First-principles data

r²SCAN run on chalcopyrite TlCuS2 (I-42d, no. 122) finished: solar absorptance of an opaque sample = 66 %, daylight transmittance of a 10 nm film = 53 %, energy width ΔE of the hyperbolic window = 0.00 eV, ⟨ε_2^inter⟩ (800–2500 nm) = 12
r²SCAN run on Cd2 O1 Se1 (Pnma, no. 62) finished: solar absorptance of an opaque sample = 77 %, daylight transmittance of a 10 nm film = 72 %, energy width ΔE of the hyperbolic window = 0.00 eV, ⟨ε_2^inter⟩ (800–2500 nm) = 1.5
r2SCAN+rVV10 run on Sr2Au2BiSb (P-6m2) finished: solar absorptance of an opaque sample = 54 %, daylight transmittance of a 10 nm film = 18 %, energy width ΔE of the hyperbolic window = 0.00 eV, ⟨ε_2^inter⟩ (800–2500 nm) = 8.9
r2SCAN+rVV10 run on Bi1 In1 Sr1 (Pnma, no. 62) finished: solar absorptance of an opaque sample = 55 %, daylight transmittance of a 10 nm film = 22 %, energy width ΔE of the hyperbolic window = 0.00 eV, ⟨ε_2^inter⟩ (800–2500 nm) = 10